* Pt$_{2}$Au$_{3}$ in R$\bar{3}$m, #166: HSE06 hybrid DFT unit cell volume (hexagonal axes, Z = 3) 246.7 Å³
* Mo$_{2}$N (dimolybdenum nitride) in R$\bar{3}$m, #166: PET-OMat-S (machine-learned potential) unit cell volume (hexagonal axes, Z = 3) 108.6 Å³
* CrIrAl5 in P4/mmm: r2SCAN meta-GGA unit cell volume (Z = 1) 111.4 Å³, volume per atom 15.92 Å³
* ScPd$_{8}$ in C2/m, #12: SOGGA unit cell volume (Z = 2) 264.7 Å³, volume per atom 14.71 Å³
* La2Ni3IrSn4 in P-4m2: r2SCAN meta-GGA unit cell volume 207.1 Å³, number of formula units Z 1, volume per atom 20.71 Å³
* Au$_{7}$Sb in C2/m, #12: r2SCAN meta-GGA unit cell volume (16 atoms) 296.5 Å³
* TiCuSi2 in P4/nmm: DFT (PBEsol) unit cell volume (Z = 2) 106.9 Å³
* Th$_{2}$PtSi$_{3}$ in C222$_{1}$, #20: r2SCAN meta-GGA unit cell volume 500.6 Å³, number of atoms in the cell 24, volume per atom 20.86 Å³
* ordered Hf$_{0.5}$Zr$_{0.5}$O$_{2}$ in P$\bar{4}$m2, #115: MACE-MPA-0+D3(BJ) (machine-learned potential) unit cell volume (6 atoms) 67.85 Å³
* Nb$_{15}$Mo in Cmmm, #65: MACE-MPA-0 (machine-learned potential) unit cell volume 577.1 Å³, number of atoms in the cell 32, volume per atom 18.03 Å³
* Mg$_{4}$SnZnO$_{6}$ in C2/m, #12: r2SCAN meta-GGA unit cell volume 254.2 Å³, number of atoms in the cell 24
* BiSbTe$_{3}$ in R3m, #160: PBE+D3(BJ) unit cell volume (hexagonal axes) 487.8 Å³, number of atoms in the cell 15